* orthorhombic Ag3Er2CsTe5 (Cmcm), at 300 K: r2SCAN+rVV10 lattice contribution to the thermal conductivity along a within one grain of size 100 nm 0.72 W/m·K, lattice thermal conductivity along the b axis within a single 100 nm grain 0.43 W/m·K, intragranular κ_lat along the c axis (grain size 100 nm) 0.54 W/m·K
* rhombohedral AcSb5O12 (R-3m): hybrid DFT (HSE06) calculated minimum vertical gap between the valence and conduction bands 4.92 eV, calculated electronic band gap Eg with SOC included 4.67 eV, calculated smallest direct gap including spin–orbit coupling (SOC) 4.90 eV
* tetragonal Al2AgPtLa (P4/nmm): DFT (r2SCAN) ρλ product along the least favorable axis 33.7 ×10⁻¹⁶ Ω m²
* Sr6TeSe3S2 (C2/m): r2SCAN+rVV10 rms displacement of Sr along the a axis at 298 K 0.098 angstrom, rms vibrational amplitude of Sr in the b direction at 298 K 0.097 angstrom, u_rms,∥c(Sr, 298 K) 0.098 angstrom, rms displacement of Te along the a axis at 298 K 0.093 angstrom, rms vibrational amplitude of Te in the b direction at 298 K 0.092 angstrom, u_rms,∥c(Te, 298 K) 0.090 angstrom